Computed values

* iron nickel antimonide FeNi₆Sb (space group P-6m2, hexagonal): r2SCAN net magnetic moment μ 0.7 μ_B/atom
* magnesium hafnium vanadium oxide MgHfV₂O₆ (space group P1, triclinic): r2SCAN+U net magnetic moment μ 0.0 μ_B/atom
* Ba₂Ni(BO₃)₂ (space group C2/m, monoclinic): r2SCAN+U net magnetic moment μ 0.0 μ_B/atom
* Ni-In-Sn compound Ni₂In₂Sn (space group P3m1, trigonal): r2SCAN net magnetic moment μ 0.0 μ_B/atom